Simulation summary

crystal; symmetry; case; functional; remark; result
HgMgTe2; R3m, No. 160; cesium substituting for magnesium; r²SCAN+rVV10, against HSE06's band edges; -; "defect acceptor level above the valence band edge 0.54 eV; depth of the defect's deepest level from the nearer band edge 0.49 eV; defect emission peak energy 0.16 eV; classical energy barrier to non-radiative capture at the defect 0.02 eV"
As2BaCdCu; I-4m2, No. 119; -; HSE06; -; lowest zone-centre optic mode frequency (negative when imaginary) 49.61 1/cm
3R-silver nickel oxide; R-3m, No. 166; -; r²SCAN+U; "has imaginary modes; without LO-TO splitting"; highest Γ-point phonon frequency 584 1/cm
GdInSe2; R-3m, No. 166; -; r²SCAN+rVV10 shifted to the HSE06 gap; -; "calculated E_onset − E_g 0.91 eV; absorption threshold for vertical transitions at α = 10 μm⁻¹ 2.63 eV; α_dir(589 nm) 1.6 per μm; photovoltaic efficiency limit of a 0.5 μm film from direct optical transitions 12.2 %"
wurtsalt N2ZnZr; -; T = 300 K; r²SCAN; -; "κ_L along a 8.3 W/(m K); b-axis lattice thermal conductivity 8.3 W/(m K); LTC along the c-axis 7.5 W/(m K)"
Al7Sb9; F-43m; -; r²SCAN+rVV10; -; formation energy -0.1 eV per atom
AlGa12Y4; Im-3m, No. 229; -; r²SCAN; -; "mean net atomic charge of Y from Bader analysis 1.58 e; mean net atomic charge of Ga from Bader analysis -0.62 e; mean net atomic charge of Al from Bader analysis 1.10 e"
MoO3; Pna21; at 600 K; r²SCAN; -; "percentage ratio of third-order to harmonic forces under classical thermal sampling 19; percentage contribution of four-phonon processes to the scattering of heat-carrying phonons 21; off-diagonal contribution to lattice thermal conductivity in percent 27"
AsCl6Cu2Tl; R-3, No. 148; -; HSE06; -; calculated band gap 3.0 eV
trigonal dysprosium(III) hydride; -; -; r²SCAN with spin–orbit coupling; The undoped crystal's own electrons and holes change the coefficient by 10 μV/K or more up to 10¹⁹ per cm³ at 300 K, up to 10¹⁹ at 600 K and up to 10²⁰ at 900 K, and the second set's often at heavier doping and lower temperature too. Those values hang on the gap, and on giving electrons and holes the same relaxation time. r2SCAN can close a real gap. In the DFT code and without spin-orbit coupling, HSE06 gives these bands a gap of 0.22 eV; "intrinsic carrier conc. (T = 300 K) 8.5e+18 cm^-3; intrinsic carrier conc. (T = 600 K) 1.8e+19 cm^-3; intrinsic carrier conc. (T = 900 K) 3.1e+19 cm^-3"
BeClH; Cmc2_1, No. 36; -; r²SCAN+rVV10 shifted to the HSE06 gap; -; "refractive index at 589 nm for light polarized along a 1.78; refractive index along the b axis at 589 nm 1.72; index of refraction along c at a wavelength of 589 nm 1.71"
Cd3O2Cl2; P21/c; -; r²SCAN; -; formation energy -1.3 eV per atom
FeMn3Te6; R3, No. 146; -; r²SCAN; -; "Mn-3d N(E_F) per eV per Mn atom 0.16; Fe-3d N(E_F) per eV per Fe atom 0.69; Te-5s N(E_F) per eV per Te atom 0.011; Te-5p N(E_F) per eV per Te atom 0.40"
BaNpO8P2; C2/c, No. 15; -; r²SCAN+U; -; "hull distance 0.0 meV/atom; theoretical density 5.93 g/cm³"
C3H8AgN5O2; P2_1, No. 4; -; HSE06; -; "calculated minimum direct energy gap 3.50 eV; calculated band gap including spin-orbit coupling 3.49 eV"
Pd13Se2; P-1, No. 2; -; r²SCAN; -; "elastic constant C44 49.2 GPa; elastic constant C55 40.8 GPa; elastic constant C66 27.3 GPa; elastic constant C14 -11.9 GPa; elastic constant C15 28.3 GPa; elastic constant C16 -10.4 GPa"
Nb4Rh5Zn; P4/mmm; -; r²SCAN; -; "elastic constant C11 344 GPa; elastic constant C12 144 GPa; elastic constant C13 184 GPa; elastic constant C33 332 GPa; elastic constant C44 105 GPa; elastic constant C66 46.0 GPa"
CaFeSiO4·H2O; Cc; -; r²SCAN+U; -; "electron occupation of the 3d subshell per iron atom 6.2; occupied Fe 3d band centre relative to the VBM -3.34 eV; electron occupation of the 1s subshell per hydrogen atom 0.4; occupied H 1s band centre relative to the VBM -8.64 eV; electron occupation of the 3p subshell per silicon atom 0.9; occupied Si 3p band centre relative to the VBM -5.41 eV"
FeRhRuSi; F-43m, No. 216; -; r²SCAN; -; calculated band gap 0.0 eV
AuBaFS; Cmme, No. 67; antisite sulfur on the fluorine sublattice; r²SCAN with HSE06 band edges; further charges may be stable; (0/-1) acceptor level below the conduction band 2.23 eV
Mg6PtIn3; Pnnm; -; r²SCAN; -; "interband imaginary permittivity ε″ at 3 eV 7.9; interband imaginary permittivity ε″ at 5 eV 2.3"
Mg3Si9B36C; R3m; -; HSE06; -; calculated band gap 1.6 eV
Bi2MgPb; P4/mmm, No. 123; -; r²SCAN; -; volume 29 Å3/atom
Na2NbSe3; P-31m, No. 162; -; r²SCAN+rVV10; -; formation energy -1.1 eV per atom
AgCa2Sn5; I-42m, No. 121; -; r²SCAN; -; "interband imaginary permittivity ε″ at 3 eV 9.6; interband imaginary permittivity ε″ at 5 eV 5.2"
amorphous Si24S76; -; -; r²SCAN with HSE06's shift; "a learned potential made the glass; this method failed a lab check: Tauc gap, between like materials"; calculated Tauc bandgap E_g 3.046 eV
SrGa2S2Se2; Cccm; -; HSE06; -; calculated band gap 3.2 eV
Ba2Cu3O6Sr; P4/mmm, No. 123; -; r²SCAN+U; -; volume 15 Å3/atom
CaHfO5Si; C2/c, No. 15; -; r²SCAN; -; energy separation between the two highest valence bands 0.03 eV
As2KRb2; C2/c, No. 15; -; HSE06; -; calculated band gap 0.3 eV
Ga4IrSc5; P4/mmm, No. 123; -; r²SCAN; -; "shear modulus μ 27.9 GPa; Young's modulus 76.3 GPa; Poisson ratio 0.37; theoretical density 6.34 g/cm³; bulk modulus −V(∂P/∂V) 94.6 GPa; universal anisotropy index A^U 29"
AuHf3Ru2; P4/mmm, No. 123; -; r²SCAN; -; Ru-site field-gradient asymmetry parameter 0.00